[r²SCAN] AuNiMg₂ (P4/mmm, No. 123): reflectance (450 nm) = 69 %, reflectance (550 nm) = 64 %, reflectance (633 nm) = 67 %, reflectance (650 nm) = 67 %
[r²SCAN] Al₃GaLa (I4mm, No. 107): reflectance (450 nm) = 58 %, reflectance (550 nm) = 58 %, reflectance (633 nm) = 61 %, reflectance (650 nm) = 61 %